When Zr2Ga on a 6H-SiC(000-1) substrate is calculated with r²SCAN, the interfacial energy is 0.99 J m-2.

When PdDySb [P63mc] is calculated with r²SCAN + SOC (remark: The undoped crystal's own electrons and holes change the coefficient by 10 μV/K or more up to 10²⁰ per cm³ at 300 K, up to 10²⁰ at 600 K and up to 10²⁰ at 900 K, and the second set's often at heavier doping and lower temperature too. Those values, of which some even have their sign reversed, hang on the overlap, and on giving electrons and holes the same relaxation time. In the DFT code and without spin-orbit coupling, HSE06 gives these bands no gap), the relaxation-time-normalized electrical conductivity of the undoped crystal parallel to the a axis at room temperature is 27 ×10¹⁸ per Ω m s, the relaxation-time-normalized electrical conductivity of the undoped crystal parallel to the a axis at 600 K is 31 ×10¹⁸ per Ω m s, the relaxation-time-normalized electrical conductivity of the undoped crystal parallel to the a axis at 900 K is 36 ×10¹⁸ per Ω m s, the undoped electrical conductivity over relaxation time along the c axis at room temperature is 13 ×10¹⁸ per Ω m s, the undoped electrical conductivity over relaxation time along the c axis at 600 K is 15 ×10¹⁸ per Ω m s and the undoped electrical conductivity over relaxation time along the c axis at 900 K is 18 ×10¹⁸ per Ω m s.